First-principles data

- cubic ScAl3(100) on top of monoclinic ZrO2(111): r2SCAN+rVV10 shortest film–substrate distance 1.94 Å, dipole-induced potential shift at the interface 0.07 eV
- cubic Au(111) on top of monoclinic TaON(100): r2SCAN+rVV10 shortest film–substrate distance 2.24 Å, dipole-induced potential shift at the interface -0.165 eV
- orthorhombic Ga(111) on top of rhombohedral RbNdS2(10-14): r2SCAN+rVV10 shortest film–substrate distance 2.35 Å, dipole-induced potential shift at the interface 1.61 eV
- cubic ScNi2(110) on top of tetragonal InGaAs2(112) [zincblende (110)]: r2SCAN+rVV10 shortest film–substrate distance 2.32 Å, dipole-induced potential shift at the interface -0.29 eV
- P-3m1 HfTe2(0001) on R-3m NaN3(01-12): r2SCAN+rVV10 shortest film–substrate distance 3.31 Å, dipole-induced potential shift at the interface 0.01 eV
- cubic C(111) on top of rhombohedral NaRhO2(10-14): r2SCAN+rVV10 shortest film–substrate distance 1.43 Å
- tetragonal NbP(001) on top of monoclinic GeS2(001): r2SCAN+rVV10 shortest film–substrate distance 2.37 Å
- hexagonal Re(0001) on top of hexagonal AlN(11-20): r2SCAN+rVV10 shortest film–substrate distance 2.11 Å, dipole-induced potential shift at the interface 0.770 eV
- cubic NbN(100) on top of cubic BN(100): r2SCAN+rVV10 shortest film–substrate distance 1.48 Å, dipole-induced potential shift at the interface -1.74 eV
- SiO2(101) [P4_12_12] on top of rhombohedral BiI3(01-12): r2SCAN+rVV10 shortest film–substrate distance 2.12 Å, dipole-induced potential shift at the interface 2.16 eV
- cubic CoSi2(111) on top of rhombohedral RbLuSe2(10-14): r2SCAN+rVV10 shortest film–substrate distance 2.49 Å, dipole-induced potential shift at the interface 1.82 eV
- P4/mmm Ba2Nb5O9(001) on I41md NbP(001): r2SCAN+rVV10 shortest film–substrate distance 2.21 Å
- hexagonal PtSb(10-10) on top of cubic GeTe(100): r2SCAN+rVV10 shortest film–substrate distance 2.84 Å, dipole-induced potential shift at the interface 0.07 eV
- Cmcm Pd3Te2(110) on Pmn21 AgCd2GaS4(010): r2SCAN+rVV10 shortest film–substrate distance 2.40 Å, dipole-induced potential shift at the interface -0.651 eV
- P-3m1 ZrTe2(0001) on Pbam PbZrO3(011): r2SCAN+rVV10 shortest film–substrate distance 3.01 Å, dipole-induced potential shift at the interface -0.17 eV
- tetragonal NbP(001) on top of cubic PtAl(100): r2SCAN+rVV10 shortest film–substrate distance 2.69 Å
- tetragonal In(101) on top of tetragonal CaHI(001): r2SCAN+rVV10 shortest film–substrate distance 3.75 Å, dipole-induced potential shift at the interface 0.235 eV
- cubic FeRh(110) on top of cubic PbSe(110): r2SCAN+rVV10 shortest film–substrate distance 2.42 Å
- orthorhombic TiSi(001) on top of cubic GaP(110): r2SCAN+rVV10 shortest film–substrate distance 2.26 Å, dipole-induced potential shift at the interface -0.792 eV
- cubic SrMg(100) on top of rhombohedral LaCuO2(01-12): r2SCAN+rVV10 shortest film–substrate distance 2.00 Å, dipole-induced potential shift at the interface 1.33 eV
- monoclinic TaSe3(10-1) on top of rhombohedral BaTiF6(11-20): r2SCAN+rVV10 shortest film–substrate distance 2.92 Å, dipole-induced potential shift at the interface -0.10 eV
- monoclinic NbAs2(001) on top of orthorhombic K2S3(110): r2SCAN+rVV10 shortest film–substrate distance 2.36 Å, dipole-induced potential shift at the interface 0.72 eV
- cubic Cu3TaSe4(100) on top of tetragonal Cu2ZnSnS4(001): r2SCAN+rVV10 shortest film–substrate distance 2.27 Å
- hexagonal Ti3SiC2(0001) on top of orthorhombic Bi2S3(100): r2SCAN+rVV10 shortest film–substrate distance 2.36 Å